Simulation summary

| Compound | Space group | Case | Functional | Remark | Result | measured |
|---|---|---|---|---|---|---|
| hexagonal strontium technetium hydride (SrTcH$_9$) | P6$_3$/mmc | - | r2SCAN | - | mean Bader charge (Sr) 1.63 e; mean Bader charge (Tc) 1.01 e; mean Bader charge (H) -0.29 e | - |
| tetragonal intermetallic MgAg$_5$Ga$_2$ | I4/mmm | - | r2SCAN | - | reflectance (450 nm) 58 %; reflectance (550 nm) 80 %; reflectance (633 nm) 87 %; reflectance (650 nm) 88 % | - |
| 4H-SiC | P6$_3$mc | defect pair of a carbon self-interstitial and sulfur substituting for carbon (C$_\text{i}$–S$_\text{C}$) | HSE06 | S_C–C_i(+2) is lower with its parts further apart | binding energy (positive if they attract) (S_C(+2) + C_i(0) → S_C–C_i(+2)) -0.64 eV | - |
| double perovskite Y2NiRuO6 | - | - | r²SCAN+U | - | isochoric specific heat at 298 K 0.452 J/(g K) | - |
| Fr5SbTe4 | P1 | - | r²SCAN+D4 | - | density 4.79 g/cm³; energy above competing phases 77 meV/atom | - |
| α-Mg2P2O7 | P21/c | - | r2SCAN | - | elastic constant (C46) -23.4 GPa | - |
| P-3m1 Sb2Te(0001) on C2/c Bi2Se3O10(110) | - | - | r²SCAN+rVV10 with HSE06 band edges | this method failed a lab check: a barrier's change between two metals on one substrate | hole barrier 3.19 eV | - |
| monoclinic calcium protactinium zirconium phosphide (Ca$_3$PaZr$_2$P$_6$) | C2/m | - | r2SCAN | - | states at Fermi level with spin-orbit coupling 0.31 per eV per atom | - |
| alpha-CsSb | P212121 | - | HSE06 | - | energy of formation -0.53 eV/atom | - |
| monoclinic CuSeO$_3$ | C2/m | - | r²SCAN+rVV10 shifted to the HSE06 gap | - | onset of direct absorption at 1 per μm 3.37 eV; theoretical onset above band gap 0.10 eV; onset of direct absorption at 10 per μm 3.52 eV; direct absorption at 589 nm 0.00 per μm; efficiency of an ideal solar cell 0.5 μm thick by direct absorption 1.8 % | - |
| monoclinic Na$_4$MgSi$_2$Te$_6$ | C2 | - | HSE06 | - | theoretical least direct gap 2.62 eV; theoretical band gap with spin-orbit coupling 2.42 eV; theoretical least direct gap with spin-orbit coupling 2.49 eV | - |
| TaTe4 | P4/mcc | - | r²SCAN+rVV10 | - | interband ε2 (3 eV) 14; interband ε2 (5 eV) 9.3 | - |
| monoclinic S | C2 | - | r2SCAN | - | r2SCAN gap without the coupling 2.30 eV | S (Fddd): band gap 2.5 eV |
| rhombohedral intermetallic Sr$_2$RhAl | R3m | - | PBEsol | - | resistivity times mean free path, ρλ (in the basal plane) 18.44 10⁻¹⁶ Ω m²; resistivity times mean free path, ρλ (along c) 19.98 10⁻¹⁶ Ω m²; Poisson's ratio (Hill average) 0.358; longitudinal speed of sound in a polycrystal 3.113 km/s; transverse speed of sound in a polycrystal 1.462 km/s; elastic Debye temperature 154.4 K | - |
| monoclinic Cu$_2$ZnSiSeSTe$_2$ | Cm | - | r2SCAN | - | energy of formation -0.36 eV/atom | - |
| Ba2Mn(PO4)2 | P21/c | at 300 K | r²SCAN+U | - | lattice thermal conductivity 0.77 W/(m K); isotopically pure lattice thermal conductivity 0.77 W/(m K); lattice thermal conductivity in 100 nm grains 0.73 W/(m K); lattice thermal diffusivity 0.40 mm²/s; isochoric heat capacity 1.96 MJ/(m³ K) | - |
| hexagonal zinc indium oxide (Zn$_4$In$_2$O$_7$) | P6$_3$/mmc | - | HSE06 | - | scattering efficiency of the strongest Raman line above 50 cm⁻¹ in HSE06 60.1 10⁻⁹ per cm and steradian; scattering efficiency of all the Raman lines above 50 cm⁻¹, longitudinal ones aside, in HSE06 137.8 10⁻⁹ per cm and steradian; share of the strongest Raman line in the spectrum's area, in HSE06 44 %; highest vibration at Γ, without the longitudinal shift, in HSE06 730 cm⁻¹ | - |
| tetragonal intermetallic ZrRu$_2$Zn | P4/mmm | - | BEEF-vdW | without LO-TO splitting | top optical phonon 223 cm-1 | - |
| hexagonal intermetallic MnFe$_3$ | P6$_3$/mmc | - | r2SCAN | - | permittivity at 633 nm (ε1) 1.6; permittivity at 633 nm (ε2) 33 | - |
| orthorhombic indium tin sulfide (InSn$_2$S$_3$) | Immm | - | r2SCAN | - | plasma frequency 3.27 eV; rms Fermi velocity 6.76 ×10⁵ m/s; resistivity times mean free path 32.2 ×10⁻¹⁶ Ω m²; lowest plasma frequency 2.98 eV; highest plasma frequency 3.68 eV; resistivity times mean free path along best axis 24.4 ×10⁻¹⁶ Ω m² | - |
| Ra3Gd2MoO9 | P-3m1 | - | r2SCAN | - | mean electron mass 1.20 m_e | - |
| tetragonal intermetallic CaMgAu$_2$ | P4/mmm | [100], [001] shear strain component = +3.6% | PET-MAD-S 1.6 (machine-learned potential) | - | energy relative to the unstrained cell 2.619 meV/atom; shear stress 1.133 GPa | - |
| orthorhombic barium tantalum nitride (Ba$_2$TaN$_3$) | Cmcm | - | r2SCAN | - | theoretical band gap 1.73 eV | - |
| tetragonal As$_2$O$_5$ | P4$_1$2$_1$2 | chromium substituting for arsenic (Cr$_\text{As}$), Wyck. 4a, frac. coords. 0.72 0.72 0 | HSE06 | - | transition level above valence band (+1/0) 1.42 eV; transition level below conduction band (+1/0) 2.27 eV; transition level above valence band (0/-1) 2.45 eV; transition level below conduction band (0/-1) 1.23 eV | - |
| C10H8ClMnN3O2 | P-1 | - | r²SCAN+rVV10 | - | electrons per atom (filled shells, N 2p) 3.2; band centre from the valence band top (filled shells, N 2p) -5.48 eV; electrons per atom (filled shells, H 1s) 0.7; band centre from the valence band top (filled shells, H 1s) -6.68 eV; electrons per atom (filled shells, Cl 3p) 5.7; band centre from the valence band top (filled shells, Cl 3p) -2.46 eV | - |
| tetragonal zinc aluminum sulfide (ZnAl$_2$S$_4$) | I$\bar{4}$ | absolute temperature 300 K | r2SCAN | - | lattice thermal conductivity (a) 14 W/(m K); lattice thermal conductivity (b) 14 W/(m K); lattice thermal conductivity (c) 15 W/(m K) | - |
| hexagonal manganese sulfide (MnS$_2$) | P6$_3$mc | 90° spin-spiral state | rev-vdW-DF2 | - | net moment 0.00 μB/atom | - |
| orthorhombic zinc platinum rhodium oxide (ZnPtRh$_2$O$_6$) | Cmmm | - | r2SCAN | - | mean Bader charge (Zn) 1.36 e; mean Bader charge (Pt) 1.21 e; mean Bader charge (Rh) 1.56 e; mean Bader charge (O) -0.95 e | - |
| monoclinic Sr$_2$SnTe$_2$S$_2$ | P2$_1$/m | - | r²SCAN+rVV10 | has imaginary modes | most imaginary phonon frequency -20 cm-1; highest phonon frequency 361 cm-1; highest longitudinal phonon frequency at gamma 360 cm-1 | - |
| trigonal calcium protactinium tungsten oxide (CaPaWO$_6$) | P$\bar{3}$1c | - | r2SCAN | - | electron density of states mass 2.9 m_e; effective density of conduction states at 300 K 1.2e+20 per cm³; distance to the next conduction band of its spin 0.01 eV; distance to the conduction bottom of the other spin 0.24 eV; hole mass 11 m_e; hole density of states mass 12 m_e | - |
| Sr6Rh2Au | P-31m | - | r2SCAN | - | states at the Fermi level per eV per atom of its element (Sr 4d) 0.55; states at the Fermi level per eV per atom of its element (Rh 4d) 0.17; states at the Fermi level per eV per atom of its element (Au 5d) 0.021 | - |
| orthorhombic ordered Sc$_{0.75}$Ga$_{0.25}$N | Cmmm | ε$_{biax}$ = -1.5% in the (010) plane, all other strains zero | r2SCAN | without LO-TO splitting | top optical phonon 708 cm-1 | - |